Calculated properties

PBEsol run on In8Ga4Sb9P3 (No. 42) finished: unit cell volume (96 atoms) = 2882 Å³, volume per atom = 30.02 Å³
LDA run on TiRuZnSn (No. 119) finished: unit cell volume (8 atoms) = 120.9 Å³, volume per atom = 15.11 Å³
r2SCAN+SOC run on Ti3Te (No. 223) finished: unit cell volume = 139.1 Å³, number of formula units Z = 2
PBE run on La2SnO2S3 (No. 12) finished: unit cell volume (32 atoms) = 744.6 Å³, volume per atom = 23.27 Å³
r2SCAN run on HgVS2 (No. 26) finished: unit cell volume (8 atoms) = 163.5 Å³, volume per atom = 20.44 Å³
GFN1-xTB (tight binding) run on wurtzite GaP finished: unit cell volume = 90.19 Å³, number of formula units Z = 2
PET-OMat-S (machine-learned potential) run on Ga5InN6 (No. 8) finished: unit cell volume = 298.3 Å³, number of atoms in the cell = 24
r2SCAN run on La3PbN2 (No. 139) finished: unit cell volume (12 atoms) = 297.3 Å³